At the r2SCAN level, ScTiAl6 (P4/mmm) shows an average atomic basin volume of scandium from Bader analysis of 11.4 Å³, an average atomic basin volume of titanium from Bader analysis of 12.3 Å³ and an average atomic basin volume of aluminum from Bader analysis of 17.7 Å³. According to r2SCAN+rVV10, C<sub>16</sub>H<sub>32</sub>N<sub>2</sub>O<sub>9</sub> (C2, No. 5) has an average atomic basin volume of carbon from Bader analysis of 6.7 Å³, an average atomic basin volume of hydrogen from Bader analysis of 4.6 Å³, an average atomic basin volume of oxygen from Bader analysis of 15.4 Å³ and an average atomic basin volume of nitrogen from Bader analysis of 9.9 Å³. At the r2SCAN level, Sc3Au4Zn2In2 (P-3m1) shows an average atomic basin volume of scandium from Bader analysis of 11.6 Å³, an average atomic basin volume of gold from Bader analysis of 27.4 Å³, an average atomic basin volume of zinc from Bader analysis of 14.8 Å³ and an average atomic basin volume of indium from Bader analysis of 22.3 Å³. At the r2SCAN+rVV10 level, RbBeGaBr4 (P21/m) shows an average atomic basin volume of rubidium from Bader analysis of 28.6 Å³, an average atomic basin volume of beryllium from Bader analysis of 2.1 Å³, an average atomic basin volume of gallium from Bader analysis of 23.9 Å³ and an average atomic basin volume of bromine from Bader analysis of 37.5 Å³. At the r2SCAN level, Y3Au4Sn4 (Immm) shows an average atomic basin volume of yttrium from Bader analysis of 17.1 Å³, an average atomic basin volume of gold from Bader analysis of 25.0 Å³ and an average atomic basin volume of tin from Bader analysis of 25.6 Å³. At the r2SCAN level, Ba<sub>2</sub>SrB<sub>6</sub>O<sub>12</sub> (R-3c, No. 167) shows an average atomic basin volume of barium from Bader analysis of 25.3 Å³, an average atomic basin volume of strontium from Bader analysis of 17.4 Å³, an average atomic basin volume of boron from Bader analysis of 1.6 Å³ and an average atomic basin volume of oxygen from Bader analysis of 16.7 Å³. At the r2SCAN+U level, maricite-type sodium iron phosphate shows an average atomic basin volume of sodium from Bader analysis of 7.9 Å³, an average atomic basin volume of iron from Bader analysis of 10.3 Å³, an average atomic basin volume of phosphorus from Bader analysis of 2.8 Å³ and an average atomic basin volume of oxygen from Bader analysis of 14.2 Å³. According to r2SCAN+U, ZnCoO3 (P-1) has an average atomic basin volume of zinc from Bader analysis of 8.7 Å³, an average atomic basin volume of cobalt from Bader analysis of 6.7 Å³ and an average atomic basin volume of oxygen from Bader analysis of 10.6 Å³. According to r2SCAN+rVV10, CsTl<sub>5</sub>Bi<sub>2</sub> (Immm, No. 71) has an average atomic basin volume of cesium from Bader analysis of 40.4 Å³, an average atomic basin volume of thallium from Bader analysis of 33.5 Å³ and an average atomic basin volume of bismuth from Bader analysis of 38.7 Å³. At the r2SCAN level, HfCoRuIn (F-43m, No. 216) shows an average atomic basin volume of hafnium from Bader analysis of 13.1 Å³, an average atomic basin volume of cobalt from Bader analysis of 14.7 Å³, an average atomic basin volume of ruthenium from Bader analysis of 19.7 Å³ and an average atomic basin volume of indium from Bader analysis of 16.0 Å³. At the r2SCAN level, Nb<sub>2</sub>Fe<sub>3</sub>Ge (R-3m, No. 166) shows an average atomic basin volume of niobium from Bader analysis of 15.0 Å³, an average atomic basin volume of iron from Bader analysis of 12.6 Å³ and an average atomic basin volume of germanium from Bader analysis of 15.6 Å³. According to r2SCAN+rVV10, YSc2Te (Cmcm) has an average atomic basin volume of yttrium from Bader analysis of 21.6 Å³, an average atomic basin volume of scandium from Bader analysis of 21.3 Å³ and an average atomic basin volume of tellurium from Bader analysis of 37.2 Å³.